{"formula": "orthorhombic UVO5", "sg": "Pbcm", "xc": "r²SCAN+U", "net magnetic moment [μB per formula unit]": 0.00}
{"formula": "orthorhombic CsPrCdSe3", "sg": "Cmcm", "xc": "DFT (PBEsol)", "remark": "other calculations of this phase find no net moment", "net magnetic moment [μB per formula unit]": 2.00}
{"formula": "RbMnGa3", "sg": "Pm-3m", "xc": "r2SCAN meta-GGA", "net magnetic moment [μB per formula unit]": 0.96}
{"formula": "orthorhombic Lu2NiO4", "sg": "Pbca", "xc": "r²SCAN+U", "net magnetic moment [μB per formula unit]": 0.00}
{"formula": "trigonal Sc3Au3SnGe2", "sg": "P3m1", "xc": "SCAN", "net magnetic moment [μB per formula unit]": 0.00}
{"formula": "cubic Ac2ZnTiO6", "sg": "Fm-3m", "xc": "r2SCAN meta-GGA", "net magnetic moment [μB per formula unit]": 0.00}
{"formula": "cubic Ga2RuO7", "sg": "Pa-3", "xc": "r²SCAN+rVV10", "net magnetic moment [μB per formula unit]": 0.00}
{"formula": "tetragonal Cd5TeS4", "sg": "I-4m2", "xc": "r²SCAN+rVV10", "net magnetic moment [μB per formula unit]": 0.00}
{"formula": "monoclinic Gd4Po3S4", "sg": "C2/m", "xc": "r²SCAN+rVV10", "net magnetic moment [μB per formula unit]": 0.00}
{"formula": "BaSrIrBiO6", "sg": "P1", "xc": "r2SCAN meta-GGA", "remark": "another spin order may be lower", "net magnetic moment [μB per formula unit]": 2.0}
{"formula": "hexagonal CsV3Sb4As", "sg": "P6/mmm", "xc": "r2SCAN meta-GGA", "net magnetic moment [μB per formula unit]": 0.00}
{"formula": "CsMnFeCl6", "sg": "P312", "xc": "r2SCAN meta-GGA", "remark": "not the ground state", "net magnetic moment [μB per formula unit]": 9.87}
{"formula": "siderite (FeCO3)", "sg": "R-3c", "xc": "revTPSS", "remark": "in its own antiferromagnetic order", "net magnetic moment [μB per formula unit]": 0.00}
{"formula": "tetragonal TlTaO2I2", "sg": "P4/mmm", "xc": "r²SCAN+rVV10", "net magnetic moment [μB per formula unit]": 0.00}
{"formula": "tetragonal VNbO4", "sg": "I-4m2", "xc": "DFT-LDA", "remark": "another spin order may be lower", "net magnetic moment [μB per formula unit]": 1.82}
{"formula": "tetragonal Ni3Pt4Cu", "sg": "P4/mmm", "xc": "r²SCAN+rVV10", "remark": "another spin order may be lower", "net magnetic moment [μB per formula unit]": 4.15}